First-principles data

orthorhombic SrCu3 [Pmmn] by r²SCAN => mean atoms-in-molecules (AIM) charge on Sr 1.34 e, mean atoms-in-molecules (AIM) charge on Cu -0.45 e
tetragonal Tl2MnCl2F2 [I4/mmm] by r²SCAN+U+rVV10 => average manganese spin moment with its induced spin polarisation included 5 Bohr magnetons
cubic Rb4CdPu3O12 [Im-3m] by r²SCAN => magnitude of m_s(Pu) with SOC 1.83 Bohr magnetons, total spin magnetization with SOC 5.65 μB per formula unit
cubic CaLa2Se4 [Fd-3m] by r²SCAN+rVV10 => E_f -2.2 eV atom⁻¹
Cs2Li14Pb3O14 [Immm] by r²SCAN => average phonon frequency of the Cs atoms 77 cm^-1, average phonon frequency of the Li atoms 432 cm^-1, average phonon frequency of the Pb atoms 135 cm^-1, average phonon frequency of the O atoms 368 cm^-1
La5Cu2Ag5 [C2/m] by r²SCAN => Drude plasma energy ħΩ_p 2.69 eV, square root of the mean-square Fermi velocity 3.07 ×10⁵ m/s, bulk resistivity × electron mean free path 22.6 ×10⁻¹⁶ Ω m², smallest intraband plasma frequency 2.19 eV, max. plasma freq. 3.34 eV, product of resistivity and electron mean free path along the most favourable axis 16.0 ×10⁻¹⁶ Ω m²
cubic BAs(110)/orthorhombic LaLuO3(001) stack, coincidence cell 2 by r²SCAN+rVV10 => interface separation energy 1.91 J m⁻², shortest interatomic distance across the interface 1.44 Å, dipole-induced potential shift at the interface 2.92 eV
tetragonal Ti4Mn3Rh [P4/mmm], -1.5% uniaxial strain along [110] by PBEsol => N(E) within ~0.2 eV of E_F 0.822 states/eV per atom, total energy per atom referenced to zero strain 1.770 meV/atom, uniaxial stress σ (positive in tension) -2.813 GPa
rhombohedral tetratin triphosphide [R-3m] by optB86b-vdW => mean atomic volume 23 Å3/atom
orthorhombic Mn5P [Cmmm] by r²SCAN => E_f -0.1 eV atom⁻¹
P-6m2 NbN(10-10) on Pm-3m SrTiO3(100) by r²SCAN+rVV10 => shortest interatomic distance across the interface 1.88 Å, dipole-induced potential shift at the interface 1.28 eV
rhombohedral Mo2Fe3Ge [R-3m] by r²SCAN => d ln μ/d ln V of the magnetic moment μ 0.99, bulk modulus of elasticity 206 GPa
orthorhombic Ta3AlC [Cmcm] by r²SCAN => ε_2^inter(0.5 eV) 42, ε_2^inter(0.75 eV) 35, ε_2^inter(1 eV) 31, ε_2^inter(1.25 eV) 28, ε_2^inter(1.5 eV) 28, ε_2^inter(2 eV) 21
Sr3CeFe2O9 [P-3m1] by r²SCAN+U => mean atomic volume 13 Å3/atom
monoclinic Ir3Cu [C2/m], recoil-free γ-ray resonance absorption by iridium-193 by r²SCAN => average Mössbauer isomer shift (IS) referenced to iridium metal 0.21 mm/s
FrFeVF6 [Imma] by r²SCAN+U => Θ_CW -54 K
triclinic NiP2TeO8 [P-1] by HSE06 => maximum absolute local magnetic moment on Ni (atomic-sphere integration) 1.69 Bohr magnetons
monoclinic ordered Mg0.5Cd0.5O [Cm] by r²SCAN+SOC => intrinsic thermopower at 900 K with a scattering rate proportional to the density of states -778 μV/K
monoclinic Tl2Pa3Se8 [C2/m] by r²SCAN+rVV10 => mean Tl Bader volume 33.0 Å3, mean Pa Bader volume 20.6 Å3, mean Se Bader volume 37.5 Å3
rhombohedral Mg3In2Se6 [R3] by r²SCAN+rVV10 => E_f -1.1 eV atom⁻¹
NaTaO2 [P63/mmc] by r²SCAN => rigidity modulus 119 GPa, modulus of elasticity 291 GPa
Ba2Ca2AgAu3Bi4 [Cm] by HSE06 => N(E) within ~0.4 eV of E_F 0.068 states/eV per atom
rhombohedral Sc2RuZn3 [R-3m] by r²SCAN (remark: metallic, and in good metals electrons carry most of the heat) => Wiedemann–Franz electronic thermal conductivity at 300 K 30 W/m·K, K/μ 2.13, longitudinal sound velocity 5.43 km/s, transverse sound velocity 2.92 km/s, Debye sound velocity v_D 3.26 km/s, Θ_D 383 K, κ_ph,min 0.98 W/m·K
cubic ThPtSn(100) slab [F-43m], top layer ThSn, then Pt, from the bulk band edges by HSE06 => surface ionization energy 4.0 eV